DFT results

AgAuS (silver gold sulfide) (space group C2/c) by PET-OMat-S+D3(BJ) (machine-learned potential) (remark: doubtful: the cells may differ in a second way, such as a distortion that only some of them made, so their differences needn't come from the stated change) → total energy with respect to the P21/m-ordered phase 7.079 meV atom⁻¹